{"compound": "Li2VS2", "space_group": "P-4m2, No. 115", "method": "PET-OMat-S (machine-learned potential)", "cell volume V (Z = 1) [Å³]": 91.87}
{"compound": "pyrite-type SiP2", "method": "GGA-PBEsol", "cell volume V (Z = 4) [Å³]": 184.5}
{"compound": "NaAl(CO3)2·10H2O", "space_group": "P-1, No. 2", "method": "r2SCAN+rVV10", "cell volume V [Å³]": 314.0, "number of atoms in the cell": 40}
{"compound": "BaAgAs", "space_group": "P-6m2, No. 187", "method": "r²SCAN", "cell volume V [Å³]": 83.94, "number of atoms in the cell": 3}
{"compound": "Ni8GeSi7", "space_group": "Pm, No. 6", "method": "SevenNet-l3i5 (machine-learned potential)", "cell volume V [Å³]": 197.5, "number of formula units Z": 1}
{"compound": "Pb2Te5", "space_group": "C2/m, No. 12", "method": "r²SCAN", "cell volume V [Å³]": 538.2, "number of atoms in the cell": 14}
{"compound": "NaAuC2", "space_group": "P4/mmm", "method": "PET-MAD-S 1.6 (machine-learned potential)", "cell volume V (4 atoms) [Å³]": 71.83}
{"compound": "H2P2ZrO6", "space_group": "P-3, No. 147", "method": "HSE06+D3", "remark": "doubtful", "cell volume V [Å³]": 141.5, "number of formula units Z": 1}
{"compound": "TiSiO4", "space_group": "I4_1/amd, No. 141", "method": "vdW-DF-cx", "cell volume V [Å³]": 234.2, "number of formula units Z": 4, "volume per atom [Å³]": 9.756}
{"compound": "Zn3PbSe4", "space_group": "Pm-3m, No. 221", "method": "GGA-PBEsol", "cell volume V (Z = 1) [Å³]": 167.6, "volume per atom [Å³]": 20.95}
{"compound": "Sn2SSe3", "space_group": "Cm, No. 8", "method": "HSE06+D3", "cell volume V [Å³]": 621.4, "number of formula units Z": 4}
{"compound": "Th6Mn23-type Lu6Fe23", "method": "r²SCAN", "cell volume V (Z = 4) [Å³]": 1699, "volume per atom [Å³]": 14.65}
{"compound": "Ti2CTe2", "space_group": "I4/mmm, No. 139", "method": "rev-vdW-DF2", "cell volume V (10 atoms) [Å³]": 223.2, "volume per atom [Å³]": 22.32}
{"compound": "Sc6MnNi", "space_group": "P-4, No. 81", "method": "r²SCAN", "cell volume V (32 atoms) [Å³]": 683.5}
{"compound": "TaB", "space_group": "Cmcm", "method": "PET-MAD-S 1.6 (machine-learned potential)", "cell volume V (Z = 4) [Å³]": 89.82}
{"compound": "AlAsSiS", "space_group": "P3m1, No. 156", "method": "rVV10", "cell volume V (4 atoms) [Å³]": 92.49}